With r2SCAN+U, we obtain for triclinic Ni2O8P2Sr (P-1, No. 2) a frequency of the highest phonon mode of 1163 cm⁻¹, a highest long-wavelength LO phonon frequency ωLO of 1163 cm⁻¹, an average phonon frequency of 457 cm⁻¹, a Debye temperature θD from the average phonon frequency of 877 K, a width of the largest phonon bandgap of 247 cm⁻¹ and a zero-point vibrational energy (ZPVE) of 85.1 meV atom⁻¹.

Calculations on monoclinic Ag2CdSSe3Sn (Cm, No. 8) with r2SCAN+rVV10 (remark: may be too low, without LO-TO splitting) yield a frequency of the highest phonon mode of 329 cm⁻¹.

Calculations on tetragonal K3NO3 (I4cm, No. 108) with r²SCAN yield a frequency of the highest phonon mode of 1255 cm⁻¹, an average phonon frequency of 278 cm⁻¹, a Debye temperature θD from the average phonon frequency of 533 K, a width of the largest phonon bandgap of 476 cm⁻¹, a zero-point vibrational energy (ZPVE) of 51.7 meV atom⁻¹ and a specific heat capacity at constant volume cV (T = 298 K) of 0.819 J/g·K.

Calculations on matlockite-type calcium hydride chloride with r²SCAN yield a frequency of the highest phonon mode of 1155 cm⁻¹, a highest long-wavelength LO phonon frequency ωLO of 1155 cm⁻¹, an average phonon frequency of 427 cm⁻¹, a Debye temperature θD from the average phonon frequency of 820 K, a width of the largest phonon bandgap of 537 cm⁻¹ and a zero-point vibrational energy (ZPVE) of 79.5 meV atom⁻¹.